- RbTiO(PO$_4$) in Pna2$_1$, point defect Ba$_\text{Rb}$, Wyckoff site 4a, (x, y, z) = (0.12, 0.78, 0.25), atomic chemical potentials minimizing the defect formation energy: r2SCAN with HSE06 band edges (remark: further charges may be stable) E$_f$(q = +1, E$_F$ = E$_{VBM}$) -3.70 eV
- GaAl$_7$O$_{12}$ in R-3, point defect Al$_\text{Ga}$, at the defect's most favorable μ limit: r2SCAN with HSE06 band edges (remark: further charges may be stable; Its formation energy is below zero at every Fermi level, so either the crystal takes up this defect in bulk, or a competing phase that would limit it isn't listed) E$_f$(q = 0, E$_F$ = E$_{VBM}$) -0.22 eV
- AuGeAs in C2, point defect Sn$_\text{As}$, at the defect's most favorable μ limit: r2SCAN with HSE06 band edges E$_f$(q = 0, E$_F$ = E$_{VBM}$) 0.84 eV, E$_f$(q = -1, E$_F$ = E$_{VBM}$) 0.85 eV
- Ag$_3$AuSeS in I2$_1$3, point defect V$_\text{Se}$, at the defect's most favorable μ limit: r2SCAN with HSE06 band edges E$_f$(q = 0, E$_F$ = E$_{VBM}$) 0.94 eV, E$_f$(q = -1, E$_F$ = E$_{VBM}$) 2.42 eV
- gamma-Sr$_2$GeSe$_4$, point defect Sb$_\text{Ge}$, at the defect's most favorable μ limit: r2SCAN+rVV10 with HSE06 band edges E$_f$(q = +1, E$_F$ = E$_{VBM}$) -0.45 eV, E$_f$(q = 0, E$_F$ = E$_{VBM}$) 1.25 eV, E$_f$(q = -1, E$_F$ = E$_{VBM}$) 3.20 eV
- Al$_4$GeO$_8$ in C2/m, point defect V$_\text{Ge}$, at the defect's most favorable μ limit: r2SCAN with HSE06 band edges (remark: further charges may be stable) E$_f$(q = +2, E$_F$ = E$_{VBM}$) 6.63 eV, E$_f$(q = +1, E$_F$ = E$_{VBM}$) 7.09 eV, E$_f$(q = 0, E$_F$ = E$_{VBM}$) 9.07 eV, E$_f$(q = -1, E$_F$ = E$_{VBM}$) 10.87 eV, E$_f$(q = -2, E$_F$ = E$_{VBM}$) 13.15 eV, E$_f$(q = -3, E$_F$ = E$_{VBM}$) 15.83 eV
- RuMo$_2$Se$_4$ in P-1, point defect V$_\text{Mo}$, most favourable growth environment for this defect, position 2i, (x, y, z) = (0.26, 0.46, 0.59): r2SCAN with HSE06 band edges (remark: further charges may be stable) E$_f$(q = -1, E$_F$ = E$_{VBM}$) 2.98 eV, E$_f$(q = -2, E$_F$ = E$_{VBM}$) 3.53 eV, E$_f$(q = -3, E$_F$ = E$_{VBM}$) 4.78 eV
- cubic Hf$_3$N$_4$ in I-43d, point defect S$_\text{N}$, equilibrated with the crystal's decomposition phases: r2SCAN with HSE06 band edges E$_f$(q = +1, E$_F$ = E$_{VBM}$) 2.68 eV, E$_f$(q = 0, E$_F$ = E$_{VBM}$) 4.62 eV
- brannerite-type ZnV$_2$O$_6$ in C2/m, point defect N$_\text{O}$, most favourable growth environment for this defect, position 4i, (x, y, z) = (0.31, 0, 0.43): r2SCAN with HSE06 band edges (remark: further charges may be stable) E$_f$(q = +3, E$_F$ = E$_{VBM}$) -0.93 eV, E$_f$(q = +2, E$_F$ = E$_{VBM}$) 0.36 eV, E$_f$(q = +1, E$_F$ = E$_{VBM}$) 2.16 eV, E$_f$(q = 0, E$_F$ = E$_{VBM}$) 4.74 eV, E$_f$(q = -1, E$_F$ = E$_{VBM}$) 6.08 eV
- SrBiS$_2$F in P4/nmm, point defect La$_\text{Sr}$, at the defect's most favorable μ limit: r2SCAN+rVV10 with HSE06 band edges (remark: further charges may be stable; By its imaginary polar vibration the perfect crystal would distort at 0 K, and these numbers are for the undistorted form; Its formation energy is below zero at every Fermi level, so either the crystal takes up this defect in bulk, or a competing phase that would limit it isn't listed) E$_f$(q = +1, E$_F$ = E$_{VBM}$) -1.57 eV, E$_f$(q = 0, E$_F$ = E$_{VBM}$) -0.34 eV
- Cd$_2$SeS in P3m1, point defect In$_\text{Cd}$, Wyckoff 1b, x = 1/3, y = 2/3, z = 0.48, at the chemical potential limit most favourable to the defect: r2SCAN+rVV10 with HSE06 band edges E$_f$(q = +1, E$_F$ = E$_{VBM}$) -1.37 eV, E$_f$(q = 0, E$_F$ = E$_{VBM}$) 0.34 eV
- HoCuS2 in Pnma, Cu vacancy, in the growth that favours it most: r2SCAN with HSE06 band edges E$_f$(q = 0, E$_F$ = E$_{VBM}$) 1.07 eV, E$_f$(q = -1, E$_F$ = E$_{VBM}$) 1.12 eV
- chalcopyrite MgSiP2 in I-42d, Al on Si's site, in the growth that favours it most: r2SCAN with HSE06 band edges (remark: further charges may be stable) E$_f$(q = +1, E$_F$ = E$_{VBM}$) 1.78 eV, E$_f$(q = 0, E$_F$ = E$_{VBM}$) 1.51 eV, E$_f$(q = -1, E$_F$ = E$_{VBM}$) 1.75 eV
- CdZnSe2 in I-42d, N on Se's site, in the growth that favours it most: r2SCAN+rVV10 with HSE06 band edges E$_f$(q = +1, E$_F$ = E$_{VBM}$) 3.44 eV, E$_f$(q = 0, E$_F$ = E$_{VBM}$) 3.26 eV, E$_f$(q = -1, E$_F$ = E$_{VBM}$) 3.33 eV
- TaTe4I in P-1, Br on I's site, in equilibrium with the phases into which the crystal would decompose: r2SCAN+rVV10 with HSE06 band edges E$_f$(q = 0, E$_F$ = E$_{VBM}$) 0.29 eV, E$_f$(q = -2, E$_F$ = E$_{VBM}$) 1.84 eV
- chalcopyrite BeGeAs$_2$, point defect Li$_\text{Be}$, at the defect's most favorable μ limit: r2SCAN with HSE06 band edges E$_f$(q = 0, E$_F$ = E$_{VBM}$) 1.23 eV, E$_f$(q = -1, E$_F$ = E$_{VBM}$) 1.26 eV
- RbSb$_2$ in C2/m, point defect Ge$_\text{Sb}$, most favourable growth environment for this defect, position 4i, (x, y, z) = (0.1, 0, 0.61): r2SCAN+rVV10 with HSE06 band edges E$_f$(q = 0, E$_F$ = E$_{VBM}$) 0.58 eV, E$_f$(q = -1, E$_F$ = E$_{VBM}$) 0.71 eV
- MgAgAs-type ScAuSn, point defect Sc$_\text{Au}$, at the defect's most favorable μ limit: r2SCAN with HSE06 band edges (remark: further charges may be stable) E$_f$(q = +2, E$_F$ = E$_{VBM}$) 4.08 eV, E$_f$(q = +1, E$_F$ = E$_{VBM}$) 3.68 eV, E$_f$(q = 0, E$_F$ = E$_{VBM}$) 3.62 eV, E$_f$(q = -2, E$_F$ = E$_{VBM}$) 4.40 eV
- ScSiTe$_3$ in P-31m, point defect I$_\text{Te}$, at the defect's most favorable μ limit: r2SCAN+rVV10 with HSE06 band edges E$_f$(q = +1, E$_F$ = E$_{VBM}$) 0.24 eV, E$_f$(q = 0, E$_F$ = E$_{VBM}$) 1.43 eV
- Sr$_6$Y$_2$Ga$_4$O$_{15}$ in C2, point defect Eu$_\text{Y}$, at the defect's most favorable μ limit: r2SCAN with HSE06 band edges E$_f$(q = +1, E$_F$ = E$_{VBM}$) -1.03 eV, E$_f$(q = -1, E$_F$ = E$_{VBM}$) 4.17 eV, E$_f$(q = -2, E$_F$ = E$_{VBM}$) 9.83 eV
- SrAu$_2$O$_4$ in I4$_1$/a, point defect H$_\text{i}$, equilibrated with the crystal's decomposition phases: r2SCAN with HSE06 band edges E$_f$(q = +1, E$_F$ = E$_{VBM}$) -0.17 eV, E$_f$(q = 0, E$_F$ = E$_{VBM}$) 2.23 eV, E$_f$(q = -1, E$_F$ = E$_{VBM}$) 4.68 eV
- C$_8$H$_{13}$CdCl$_2$N$_5$O$_4$ in P-1, point defect V$_\text{H}$, 2i site, fractional coordinates 0.02, 0.88, 0.15, in equilibrium with the competing phases the host would decompose into: r2SCAN+rVV10 with HSE06 band edges E$_f$(q = +1, E$_F$ = E$_{VBM}$) 0.17 eV, E$_f$(q = 0, E$_F$ = E$_{VBM}$) 2.37 eV, E$_f$(q = -1, E$_F$ = E$_{VBM}$) 4.27 eV
- thortveitite-type Y$_2$Si$_2$O$_7$, point defect Cl$_\text{O}$, Wyckoff position 2c at (0, 0, 0.5), growth conditions giving the defect its lowest formation energy: r2SCAN with HSE06 band edges (remark: further charges may be stable) E$_f$(q = +1, E$_F$ = E$_{VBM}$) -2.17 eV, E$_f$(q = -1, E$_F$ = E$_{VBM}$) 9.46 eV
- YSi$_3$N$_5$ in P2$_1$2$_1$2$_1$, point defect Si$_\text{i}$, at the defect's most favorable μ limit: r2SCAN with HSE06 band edges E$_f$(q = +4, E$_F$ = E$_{VBM}$) -4.85 eV, E$_f$(q = +3, E$_F$ = E$_{VBM}$) -2.76 eV, E$_f$(q = +2, E$_F$ = E$_{VBM}$) -1.14 eV, E$_f$(q = +1, E$_F$ = E$_{VBM}$) 1.38 eV, E$_f$(q = 0, E$_F$ = E$_{VBM}$) 4.59 eV, E$_f$(q = -1, E$_F$ = E$_{VBM}$) 9.23 eV
- Mg5SeS4 in I4/mmm, Fe on Mg's site, site 2a at 0 0 0, in the growth that favours it most: r2SCAN with HSE06 band edges E$_f$(q = +3, E$_F$ = E$_{VBM}$) -0.76 eV, E$_f$(q = +2, E$_F$ = E$_{VBM}$) -0.88 eV, E$_f$(q = +1, E$_F$ = E$_{VBM}$) -0.69 eV, E$_f$(q = 0, E$_F$ = E$_{VBM}$) 0.54 eV, E$_f$(q = -1, E$_F$ = E$_{VBM}$) 3.58 eV
- Sr$_3$In$_2$P$_4$ in Pnnm, point defect V$_\text{P}$, at (0.24, 0.57, 0), Wyckoff 4g, synthesis conditions most conducive to this defect: r2SCAN+rVV10 with HSE06 band edges E$_f$(q = +3, E$_F$ = E$_{VBM}$) 1.42 eV, E$_f$(q = +2, E$_F$ = E$_{VBM}$) 0.88 eV, E$_f$(q = +1, E$_F$ = E$_{VBM}$) 0.45 eV, E$_f$(q = -1, E$_F$ = E$_{VBM}$) 2.46 eV
- Pb(OH)I in Pnma, Pb vacancy, in equilibrium with the phases into which the crystal would decompose: r2SCAN with HSE06 band edges E$_f$(q = +2, E$_F$ = E$_{VBM}$) 2.39 eV, E$_f$(q = +1, E$_F$ = E$_{VBM}$) 3.05 eV, E$_f$(q = 0, E$_F$ = E$_{VBM}$) 3.28 eV, E$_f$(q = -1, E$_F$ = E$_{VBM}$) 3.86 eV, E$_f$(q = -2, E$_F$ = E$_{VBM}$) 4.68 eV
- Sn$_2$O(SO$_4$) in P-42$_1$c, point defect H$_\text{i}$, at the defect's most favorable μ limit: r2SCAN with HSE06 band edges E$_f$(q = +1, E$_F$ = E$_{VBM}$) -0.57 eV, E$_f$(q = 0, E$_F$ = E$_{VBM}$) 2.64 eV, E$_f$(q = -1, E$_F$ = E$_{VBM}$) 4.79 eV
- Cs3IO5 in Cmcm, S on O's site, site 8g at 0.19 0.75 0.25, in equilibrium with the phases into which the crystal would decompose: r2SCAN with HSE06 band edges (remark: further charges may be stable) E$_f$(q = +1, E$_F$ = E$_{VBM}$) 7.00 eV, E$_f$(q = 0, E$_F$ = E$_{VBM}$) 8.66 eV
- beta-HfMo2O8 in C2/c, interstitial H, in the growth that favours it most: r2SCAN with HSE06 band edges E$_f$(q = +1, E$_F$ = E$_{VBM}$) -2.43 eV, E$_f$(q = 0, E$_F$ = E$_{VBM}$) 0.86 eV
- Ag2InAlSe4 in I-4, Al vacancy, in the growth that favours it most: r2SCAN+rVV10 with HSE06 band edges (remark: further charges may be stable) E$_f$(q = 0, E$_F$ = E$_{VBM}$) 2.01 eV, E$_f$(q = -1, E$_F$ = E$_{VBM}$) 2.71 eV, E$_f$(q = -2, E$_F$ = E$_{VBM}$) 3.72 eV, E$_f$(q = -3, E$_F$ = E$_{VBM}$) 5.16 eV
- La$_2$O$_2$Te in I4/mmm, point defect Te$_\text{O}$, at the defect's most favorable μ limit: r2SCAN with HSE06 band edges E$_f$(q = +2, E$_F$ = E$_{VBM}$) 4.17 eV, E$_f$(q = +1, E$_F$ = E$_{VBM}$) 4.42 eV, E$_f$(q = 0, E$_F$ = E$_{VBM}$) 4.73 eV